DFT results

zinc-blende SiGe (F-43m) by GGA-PBE → cell volume 176.0 Å³, number of formula units Z 4
Co₅Mo₃ (R32) by GGA-PBEsol → unit cell volume (hexagonal axes) 289.1 Å³, number of atoms in the cell 24
InGaY₄Sb₆ (Cm) by r²SCAN → cell volume 841.2 Å³, number of formula units Z 2
LiCaGdSe₃ (C2/m) by r²SCAN → cell volume V 588.5 Å³, number of formula units Z 4
AgPd2Pt5 (Amm2) by r²SCAN → cell volume (Z = 2) 247.0 Å³, volume per atom 15.44 Å³
MnCo₂ (P3̄m1) by PET-OMat-S (machine-learned potential) → volume of the unit cell 30.68 Å³, number of formula units Z 1
wurtzite-kesterite Ag₂ZnSiS₄ by r²SCAN → unit cell volume 333.3 Å³, number of atoms in the cell 16, volume per atom 20.83 Å³
CaSn₄Te₅ (I4/mmm) by r²SCAN+rVV10 → unit cell volume (Z = 2) 638.4 Å³
Sc₂AlN₃ (Immm) by CHGNet 0.3.0+D3(BJ) (machine-learned potential) → unit cell volume (12 atoms) 121.9 Å³, volume per atom 10.16 Å³
HfSnS₃Se (P3m1) by PET-OMat-S+D3(BJ) (machine-learned potential) → cell volume 137.5 Å³, number of formula units Z 1
NaAg₁₁Sb₄O₁₆ (P2) by SevenNet-0 (machine-learned potential) → unit cell volume (Z = 1) 464.4 Å³, volume per atom 14.51 Å³
wurtzite CdS by r²SCAN+rVV10 → volume of the unit cell 100.2 Å³, number of atoms in the cell 4
SnPbSeTe (P4/mmm) by GGA-PBE → unit cell volume (Z = 1) 127.2 Å³
BaAgAlSn₂ (I4̄m2) by r²SCAN → unit cell volume 271.3 Å³, number of atoms in the cell 10
rhombohedral BiAlO3 (R3c) by PET-OMat-S (machine-learned potential) → conventional cell volume (hexagonal axes) 341.7 Å³, number of formula units Z 6
NaTl-type NaIn by PET-OMAD-S (machine-learned potential) → volume of the unit cell 390.8 Å³, number of atoms in the cell 16